Calculations on Pd3PtSe4S4 (P-1, triclinic) with MACE-MPA-0 (machine-learned potential) (remark: doubtful: it relaxed to a cell whose proportions differ from the given one's by over 8%) yield a volume of the unit cell (12 atoms) of 282.2 Å³.

Calculations on NaMg4LaBi4 (P2/m, monoclinic) with BLYP+D3 yield a volume of the unit cell (Z = 1) of 305.0 Å³ and a volume per atom of 30.50 Å³.

With r2SCAN meta-GGA, we obtain for hexagonal tungsten bronze RbW3O9 (P6/mmm, hexagonal) a volume of the unit cell of 180.3 Å³ and a number of atoms in the cell of 13.

With r2SCAN meta-GGA, we obtain for La3YSc4Sb4 (I4mm, tetragonal) a volume of the unit cell (Z = 2) of 671.9 Å³.

With rVV10, we obtain for WMo2STe5 (Cm) a volume of the unit cell of 459.8 Å³ and a number of formula units Z of 2.

With r2SCAN meta-GGA, we obtain for M'-LuTaO4 (P2/c, monoclinic) a volume of the unit cell (Z = 2) of 143.2 Å³.

Calculations on Nb3Rh (Fm-3m, cubic) with HISS yield a volume of the unit cell (16 atoms) of 262.4 Å³.

With DFT-LDA, we obtain for In3Se2S2 (C2/m) a volume of the unit cell of 320.7 Å³ and a number of atoms in the cell of 14.

Calculations on 3C-SiC (F-43m) with PBE+D3(BJ) yield a volume of the unit cell of 83.34 Å³, a number of atoms in the cell of 8 and a volume per atom of 10.42 Å³.

Calculations on BaNa2S2 (P-3m1, trigonal) with PBE+D3(BJ) yield a volume of the unit cell (Z = 1) of 134.4 Å³.

Calculations on Ta2PtPd (Amm2, orthorhombic) with EAM (force field) yield a volume of the unit cell (8 atoms) of 136.6 Å³.

With r2SCAN+D3(BJ), we obtain for C3H5NSe2 (P-1, triclinic) a volume of the unit cell of 281.8 Å³ and a number of formula units Z of 2.

With PET-OMat-S (machine-learned potential), we obtain for V2Se3 (P-1) (remark: not the ground state) a volume of the unit cell of 377.2 Å³ and a number of formula units Z of 4.

Calculations on La3Ru2Si4 (C2/m, monoclinic) with r2SCAN meta-GGA yield a volume of the unit cell of 384.5 Å³ and a number of formula units Z of 2.

With MACE-MPA-0 (machine-learned potential), we obtain for Y2TaNbO8 (P1, triclinic) a volume of the unit cell (12 atoms) of 148.8 Å³.

With r2SCAN meta-GGA, we obtain for Na3Tl3PdO8 (R-3m, rhombohedral) a volume of the unit cell (hexagonal axes) of 620.1 Å³ and a number of atoms in the cell of 45.